We ran HSEsol on potassium magnesium indium arsenide (KMgInAs2) (space group P3m1) and found that its cell volume (5 atoms) is 133.9 Å³ and its volume per atom is 26.79 Å³. We ran vdW-DF-cx on gallium selenide (GaSe) (space group Pnnm) and found that its volume of the unit cell (8 atoms) is 179.1 Å³ and its volume per atom is 22.39 Å³.